crystal  symmetry  method  result
WSiC2  No. 156  PET-MAD-S 1.6 (machine-learned potential)  unit cell volume 91.31 Å³; number of atoms in the cell 8
ordered Zn0.75Hg0.25Te  No. 160  Stillinger-Weber (force field)  unit cell volume (hexagonal axes, 24 atoms) 710.8 Å³
ZnCr2O7  No. 5  r²SCAN+U  unit cell volume 272.6 Å³; number of formula units Z 2
ordered La2GeS0.5Se0.5  No. 65  HSE06  unit cell volume (16 atoms) 458.7 Å³